{"compound": "MnMoSe₄", "space_group": "P6̄m2", "method": "r2SCAN+rVV10 shifted to the HSE06 gap", "refractive index extrapolated to infinite wavelength": 3.64, "ε_∞": 13.2, "589 nm refractive index": 4.27, "long-wavelength birefringence": 0.553, "birefringence value (Δn) at λ = 589 nm": 1.016, "optical absorption edge at 1 μm⁻¹ (direct transitions only) [eV]": 1.43}
{"compound": "BiAmV₂O₈", "space_group": "I4̄m2", "method": "r2SCAN shifted to the HSE06 gap", "refractive index extrapolated to infinite wavelength": 2.08, "ε_∞": 4.31, "589 nm refractive index": 2.12, "long-wavelength birefringence": 0.177, "birefringence value (Δn) at λ = 589 nm": 0.192, "reciprocal dispersive power": 31}